Calculated properties

Fe4Co3 (space group R3m)
functional: r2SCAN
distance to the convex hull: 66 meV/atom
E_coh per atom: 4.83 eV per atom
electronic DOS g(EF): 0.45 per eV per atom
Sommerfeld constant without mass enhancement: 7.49 mJ/(mol K²)
crystal density: 8.34 g/cm³

CrLiAsO (space group Pmma)
functional: r2SCAN
distance to the convex hull: 220 meV/atom
E_coh per atom: 3.93 eV per atom
electronic DOS g(EF): 0.10 per eV per atom
Sommerfeld constant without mass enhancement: 0.96 mJ/(mol K²)
crystal density: 4.40 g/cm³

RhNiMo (space group Imm2)
functional: r2SCAN
distance to the convex hull: 19 meV/atom
E_coh per atom: 5.37 eV per atom
electronic DOS g(EF): 0.71 per eV per atom
Sommerfeld constant without mass enhancement: 5.04 mJ/(mol K²)
crystal density: 10.8 g/cm³

Co2ZnAl (space group Fm-3m)
functional: r2SCAN
distance to the convex hull: 96 meV/atom
E_coh per atom: 3.83 eV per atom
electronic DOS g(EF): 0.31 per eV per atom
Sommerfeld constant without mass enhancement: 2.96 mJ/(mol K²)
crystal density: 7.60 g/cm³

Ga6Au2LaBa3 (space group P6/mmm)
functional: r2SCAN
distance to the convex hull: 60 meV/atom
E_coh per atom: 3.48 eV per atom
electronic DOS g(EF): 0.71 per eV per atom
Sommerfeld constant without mass enhancement: 20.2 mJ/(mol K²)
crystal density: 6.87 g/cm³
formation enthalpy with spin-orbit coupling: -0.663 eV per atom

SrMg5Cu2 (space group Immm)
functional: r2SCAN
distance to the convex hull: 46 meV/atom
E_coh per atom: 2.33 eV per atom
electronic DOS g(EF): 0.51 per eV per atom
Sommerfeld constant without mass enhancement: 9.68 mJ/(mol K²)
crystal density: 3.08 g/cm³

MnV12Ge3 (space group Pmmm)
functional: r2SCAN
distance to the convex hull: 10 meV/atom
E_coh per atom: 4.74 eV per atom
electronic DOS g(EF): 0.82 per eV per atom
Sommerfeld constant without mass enhancement: 31.0 mJ/(mol K²)
crystal density: 6.98 g/cm³

RhW4Ta5 (space group P4/mmm)
functional: r2SCAN
distance to the convex hull: 28 meV/atom
E_coh per atom: 7.90 eV per atom
electronic DOS g(EF): 0.53 per eV per atom
Sommerfeld constant without mass enhancement: 12.4 mJ/(mol K²)
crystal density: 17.39 g/cm³
formation enthalpy with spin-orbit coupling: -0.190 eV per atom

Ti5TaRh2 (space group I4/mmm)
functional: r2SCAN
distance to the convex hull: 95 meV/atom
E_coh per atom: 5.69 eV per atom
electronic DOS g(EF): 0.78 per eV per atom
Sommerfeld constant without mass enhancement: 14.64 mJ/(mol K²)
crystal density: 8.25 g/cm³
formation enthalpy with spin-orbit coupling: -0.407 eV per atom

Sn2Pd2Ca (space group P4/nmm)
functional: r2SCAN
distance to the convex hull: 11 meV/atom
E_coh per atom: 4.06 eV per atom
electronic DOS g(EF): 0.43 per eV per atom
Sommerfeld constant without mass enhancement: 5.10 mJ/(mol K²)
crystal density: 7.31 g/cm³
formation enthalpy with spin-orbit coupling: -0.692 eV per atom

HfMgSc3 (space group P21/m)
functional: r2SCAN
distance to the convex hull: 63 meV/atom
E_coh per atom: 3.99 eV per atom
electronic DOS g(EF): 1.01 per eV per atom
Sommerfeld constant without mass enhancement: 11.90 mJ/(mol K²)
crystal density: 4.73 g/cm³
formation enthalpy with spin-orbit coupling: 0.043 eV per atom

In2Ce (space group Imma)
functional: r2SCAN
distance to the convex hull: 0.0 meV/atom
E_coh per atom: 3.51 eV per atom
electronic DOS g(EF): 0.48 per eV per atom
Sommerfeld constant without mass enhancement: 3.42 mJ/(mol K²)
crystal density: 7.37 g/cm³